Computed values

With r2SCAN+rVV10, we obtain for the (1 1 0) copper(I) vanadate surface (space group I-42m, no. 121) (remark: perhaps lowered by a distortion) an E_surf of 0.68 J/m2.

With PET-MAD-S 1.6 (machine-learned potential), we obtain for the (11-20) surface of NaNbO3 (space group R3c) (8.2 Å film) an E_surf of 1.11 J/m2.

With PBE, we obtain for the (11-20) rhombohedral aluminum carbide surface (8.3 Å thick layer) (remark: doubtful: it includes the strain energy of another functional's geometry) an E_surf of 1.96 J/m2.

With r²SCAN, we obtain for the (1 0 0) Y3InB surface (space group Pm-3m, no. 221) an E_surf of 1.00 J/m2.

Calculations on the (100) surface of Mn2AlB2 MAB phase (space group Cmmm) (8.6 Å film) with SevenNet-0 (machine-learned potential) yield an E_surf of 2.51 J/m2.

With PBEsol, we obtain for the (0 1 0) TiMo surface (space group Cmmm, no. 65) (14.0 Å thick layer) (remark: doubtful: it includes the strain energy of another functional's geometry) an E_surf of 2.51 J/m2.

With PBE, we obtain for the (0 0 1) BaTh3Si4 surface (space group Pmmn, no. 59) an E_surf of 0.16 J/m2.

With LDA, we obtain for the (2 1 0) Sc2Au surface (space group Pnma, no. 62) an E_surf of 1.56 J/m2.